DFT results

SrCo<sub>2</sub>TeO<sub>6</sub> [P-31c, No. 163] was studied in r²SCAN+U, where its net magnetic moment equals 0.00 μB per formula unit.

Within PBE, Nb7Mn6B8 [P6/m] (remark: another spin order may be lower) is found to have a total magnetic moment of 0.61 μB/formula unit.

Dy<sub>2</sub>O<sub>2</sub>I [P-3m1, No. 164] was studied in r²SCAN+rVV10 (remark: 4f moments left out; the magnetic order is undecided), where its magnetic moment equals 0.58 μB per formula unit.

Within PBEsol, Co<sub>5</sub>NiSi<sub>6</sub> [C2/m, No. 12] (remark: another spin order may be lower) is found to have a magnetic moment per formula unit of 1.18 μB.

Within PBEsol+SOC, VCu<sub>3</sub> [P6<sub>3</sub>/mmc, No. 194] is found to have a magnetic moment of 0.00 μB/formula unit.

Within r2SCAN, BaFe2P2I2 [Immm] (remark: doubtful: the cells may differ in a second way, such as a distortion that only some of them made, so their differences needn't come from the stated change; another spin order may be lower) is found to have a net moment of 2.75 μB/formula unit.

Within r2SCAN, Li10Zn7Pb3 [C2] is found to have a magnetic moment of 0.00 μB/formula unit.

LaPd4As2 [P42/mnm] was studied in r2SCAN, where its M<sub>tot</sub> per f.u. equals 0.00 Bohr magnetons.

Within r2SCAN, SnGe<sub>5</sub>Si [C2, No. 5] is found to have a total magnetization of 0.00 μB per formula unit.

CaAg<sub>2</sub>SiO<sub>4</sub> [P2<sub>1</sub>3, No. 198] was studied in HSE06, where its total magnetic moment equals 0.00 μB per formula unit.

Within LDA, MnPd2Ga [Fm-3m] (remark: another spin order may be lower) is found to have a total magnetic moment of 3.88 μB per formula unit.

BaSmGe<sub>2</sub> [Cmcm, No. 63] was studied in PBEsol (remark: another spin order may be lower), where its total spin moment equals 6.03 μB per formula unit.

Within r2SCAN, cubic Ag2O [Pn-3m] is found to have a total spin moment of 0.00 μB/formula unit.

Within r2SCAN, Ba<sub>4</sub>PbBi<sub>2</sub> [I-42d, No. 122] is found to have a magnetic moment of 0.00 μB/formula unit.

Within r2SCAN, CsPN<sub>2</sub> [C2/c, No. 15] is found to have a net moment of 0.00 μB/formula unit.

EuCu<sub>11</sub>SiO<sub>4</sub>(PO<sub>4</sub>)<sub>3</sub> [Cm, No. 8] was studied in r2SCAN (remark: the magnetic order is undecided), where its total magnetization equals 6.91 μB per formula unit.

Within PBEsol, Hf<sub>3</sub>Ru<sub>2</sub>Fe [P4/mmm, No. 123] is found to have a net magnetic moment of 0.15 μB/formula unit.

Cs<sub>2</sub>Ba<sub>2</sub>SrO<sub>4</sub> [R3m, No. 160] was studied in r²SCAN+rVV10, where its total spin moment per formula unit equals 0.00 μB.

Mn<sub>3</sub>CrSe<sub>6</sub> [R-3, No. 148] was studied in r2SCAN, where its net moment per formula unit equals 15.0 μB.

CdTh<sub>4</sub>Te<sub>3</sub> [Im-3m, No. 229] was studied in r²SCAN+rVV10, where its total magnetic moment equals 0.00 μB/formula unit.

Within HSE06, CsTl<sub>2</sub>LaF<sub>6</sub> [P-3m1, No. 164] is found to have a total magnetic moment of 0.00 μB per formula unit.

AgMn4O8 [I4/m] was studied in r2SCAN, where its total spin moment per formula unit equals 0.00 μB.

Within r2SCAN, ScOsP [P-62m] is found to have a total spin moment of 0.00 μB/formula unit.

MnIr<sub>2</sub>B [R3m, No. 160] was studied in r2SCAN, where its total magnetic moment per formula unit equals 0.00 μB.

Within r2SCAN, NaTlF4 [P3] is found to have a total magnetization of 0.00 μB per formula unit.

Within HSE06, Gd<sub>6</sub>TeO<sub>12</sub> [R-3, No. 148] (remark: other calculations of this phase find no net moment) is found to have a net magnetic moment of 42.00 μB/formula unit.

Within HSE06, Ba<sub>2</sub>ZrFeO<sub>6</sub> [Fm-3m, No. 225] (remark: other calculations of this phase find no net moment) is found to have a total spin moment of 4.0 μB per formula unit.

RbLaPuBr<sub>6</sub> [P-31c, No. 163] was studied in r²SCAN+U, where its total magnetic moment equals 6.00 μB/formula unit.

Within PBEsol, NiAg [P-6m2] (remark: doubtful) is found to have a magnetic moment of 0.26 μB per formula unit.

Within r2SCAN, Hf5C4N [Immm] is found to have a total magnetic moment of 0.00 μB per formula unit.

MgB2C2 [Pnnm] was studied in r²SCAN+rVV10, where its magnetic moment equals 0.00 μB/formula unit.

NaBVO<sub>4</sub> [I-4, No. 82] was studied in LDA+U (remark: another spin order may be lower), where its net moment per formula unit equals 1.00 μB.